Simulation summary

| Crystal | Space group | Theory | Result |
|---|---|---|---|
| Rb4IBr3 | Cmmm | r²SCAN+rVV10 | m*_h,∥c 1.1 m_0; hole effective mass along [100] 21 m_0 |
| ZnPdF4 | I-4 | DFT (r2SCAN) | in-plane (ab) hole effective mass 38 m_0; m*_h,∥c 0.55 m_0 |
| orthorhombic Na₂CoAuO₄ | No. 38 | r²SCAN+U | effective mass of holes in the b direction 3.7 m_0; hole effective mass along [100] 5.0 m_0; m*_h,∥c 8.4 m_0 |
| C2H30MgO18S2 | R-3 | r²SCAN+rVV10 | in-plane (ab) hole effective mass 35 m_0 |
| triclinic C₅H₆ClN₃O₂ | No. 2 | r²SCAN+rVV10 | hole mass 36° off the (010) normal 3.0 m_0; hole band mass in a direction inclined at 28° to [100] 35 m_0 |
| rhombohedral gadolinium gallium borate (GdGa₃(BO₃)₄) | No. 155 | DFT (r2SCAN) | in-plane (ab) hole effective mass 4.0 m_0; m*_h,∥c 13 m_0 |
| monoclinic Cs₃RhCl₆ | No. 12 | r²SCAN+rVV10 | effective mass of holes in the b direction 8.1 m_0; hole effective mass along [100] 12 m_0; hole effective mass perpendicular to the ab plane 38 m_0 |
| TlGeF5 | C2/c | DFT (r2SCAN) | hole mass 2° off the c-axis 1.5 m_0; m_h at 2° to the (100) plane normal 17 m_0; effective mass of holes in the b direction 30 m_0 |
| monoclinic CsTlGeOSe₂ | No. 12 | r²SCAN+rVV10 | effective mass of holes in the b direction 0.33 m_0; m_h at 4° to the (100) plane normal 8.1 m_0; hole mass 4° off the c-axis 8.4 m_0 |
| rhombohedral AgReF₆ | No. 148 | DFT (r2SCAN) | in-plane (ab) hole effective mass 3.9 m_0; m*_h,∥c 3.2 m_0 |
| monoclinic Sr₃P₁₄ | No. 14 | DFT (r2SCAN) | m_h at 8° to the (100) plane normal 1.8 m_0; hole mass 8° off the c-axis 2.8 m_0; effective mass of holes in the b direction 2.9 m_0 |
| tetragonal MnFe₂F₆ | No. 136 | r²SCAN+U | in-plane (ab) hole effective mass 13 m_0; m*_h,∥c 49 m_0 |
| monoclinic Li₃Bi₂NpSe₆ | No. 12 | DFT (r2SCAN) | m_h at 16° to the (001) plane normal 12 m_0; effective mass of holes in the b direction 14 m_0 |
| monoclinic LiTl₃Ce₂S₆ | No. 12 | r²SCAN+rVV10 | m_h at 3° to the (001) plane normal 0.51 m_0; hole band mass in a direction inclined at 3° to [100] 1.6 m_0; effective mass of holes in the b direction 1.7 m_0 |
| orthorhombic Rb₂AgAlAs₂ | No. 72 | r²SCAN+rVV10 | m*_h,∥c 0.30 m_0; hole effective mass along [100] 0.55 m_0; effective mass of holes in the b direction 9.5 m_0 |
| triclinic C₁₄H₂₆MgO₂₀S₂ | No. 2 | r²SCAN+rVV10 | effective hole mass along a direction 2 degrees from the crystallographic b axis 2.3 m_0 |
| tetragonal La₂ZrN₂Se₂ | No. 139 | DFT (r2SCAN) | in-plane (ab) hole effective mass 0.34 m_0; m*_h,∥c 1.6 m_0 |
| orthorhombic RbLuSiS₄ | No. 62 | r²SCAN+rVV10 | effective mass of holes in the b direction 0.46 m_0; m*_h,∥c 7.3 m_0; hole effective mass along [100] 28 m_0 |
| monoclinic Rb₂CeCu₃F₁₂ | No. 8 | DFT (r2SCAN) | hole effective mass along [100] 44 m_0; effective mass of holes in the b direction 46 m_0 |
| trigonal K₃Sc(PO₄)₂ | No. 147 | DFT (r2SCAN) | in-plane (ab) hole effective mass 7.5 m_0; m*_h,∥c 6.6 m_0 |
| monoclinic V₆O₅F₁₉ | No. 8 | r²SCAN+U+rVV10 | m*_h (∥ [10−1]) 6.7 m_0; m*_h (∥ [101]) 14 m_0 |
| tetragonal HoAgTe₂ | No. 113 | r²SCAN+rVV10 | in-plane (ab) hole effective mass 0.49 m_0; m*_h,∥c 0.35 m_0 |
| C22H16N2O | P1 | r²SCAN+rVV10 | hole mass 7° off [01−1] 12 m_0; hole mass 9° off [011] 34 m_0 |
| monoclinic C₁₂H₁₃ClO | No. 9 | r²SCAN+rVV10 | m_h at 10° to the (001) plane normal 4.2 m_0; hole band mass in a direction inclined at 10° to [100] 7.0 m_0; effective mass of holes in the b direction 42 m_0 |